Formula, Space group, System, Theory, Remark, "Magnetic ions' share of the states at the poorer edge of the gap by DMFT, taken as 0 if there is no gap or a wide band sets it [%]", Electronic heat capacity coefficient by DMFT [mJ/(mol K²)], lab value
K2NiF4-type Ba2RuO4, I4/mmm, -, PBEsol+DMFT at 600 K, -, 0.00, 25.2, -
Ti₂NbMo₂, #166, -, PBEsol+DMFT at 600 K with a fixed double counting, -, 0.00, 17.60, -
Hf3Fe3Ga2Si, P-62m, "double counting: fixed, bands: pbesol, kelvin: 600", PBEsol+DMFT at 600 K with a fixed double counting, -, 0.00, 30.6, -
Ni₆Pt₅, #1, -, PBEsol+DMFT at 600 K with a fixed double counting, -, 0.00, 98, -
α-Sr₂CrO₄, #139, -, PBEsol+DMFT at 600 K, -, 0.00, 44.17, -
Y₃Ni, #62, -, r²SCAN+DMFT at 600 K with a fixed double counting, -, 0.00, 8.56, -
Dy₄CoAl, #216, -, PBEsol+DMFT at 600 K with a fixed double counting, 4f levels left out, 0.00, 10.92, -
ZrTi₃C₂, #166, "double counting: fixed, bands: pbesol, kelvin: 600", PBEsol+DMFT at 600 K with a fixed double counting, -, 0.00, 7.08, -
cattierite (CoS₂), -, "double counting: fixed, bands: r2scan, kelvin: 600", r²SCAN+DMFT at 600 K with a fixed double counting, -, 0.00, 16.8, CoS2 (Pa-3): Sommerfeld coefficient 21.6 mJ/(mol K²) (single crystal)
GdCoGa₂, #65, -, PBEsol+DMFT at 600 K with a fixed double counting, -, 0.00, 10.4, -
Ni₅Pt₆, #1, -, PBEsol+DMFT at 600 K with a fixed double counting, -, 0.00, 87, -
V2NH, R-3m, -, r²SCAN+DMFT at 600 K with a fixed double counting, -, 0.00, 5.24, -
Ti₅In₄Ga, #123, -, PBEsol+DMFT at 600 K with a fixed double counting, -, 0.00, 32, -
Nb₄V₃Mn₁₁, #164, "double counting: fixed, bands: r2scan, kelvin: 600", r²SCAN+DMFT at 600 K with a fixed double counting, -, 0.00, 131, -
Ti₃Mn₃N, #227, "double counting: fixed, bands: pbesol, kelvin: 600", PBEsol+DMFT at 600 K with a fixed double counting, -, 0.00, 18.9, -
V₃Ga₂C, #213, -, PBEsol+DMFT at 600 K with a fixed double counting, -, 0.00, 8.04, -
Sm4Pt3Zn, Pmm2, -, PBEsol+DMFT at 600 K with a fixed double counting, 4f levels left out, 0.00, 11.76, -
Ti₂Co₃RhSn₂, #224, "double counting: fixed, bands: pbesol, kelvin: 600", PBEsol+DMFT at 600 K with a fixed double counting, -, 0.00, 55.2, -
NiTi4S8, C2/m, -, PBEsol+DMFT at 600 K with a fixed double counting, -, 0.00, 12, -
L10 VRh, -, "double counting: fixed, bands: pbesol, kelvin: 600", PBEsol+DMFT at 600 K with a fixed double counting, -, 0.00, 7.2, -
HoPt₅Si, #123, -, r²SCAN+DMFT at 600 K with a fixed double counting, 4f levels left out, 0.00, 3.038, -
V₈MoCr₂, #12, -, r²SCAN+DMFT at 600 K with a fixed double counting, -, 0.00, 44, -
Co₆Si₂B, #189, -, PBEsol+DMFT at 600 K with a fixed double counting, -, 0.00, 67.41, -
Cr₃CoNiSiC, #216, "double counting: fixed, bands: r2scan, kelvin: 600", r²SCAN+DMFT at 600 K with a fixed double counting, -, 0.00, 43.4, -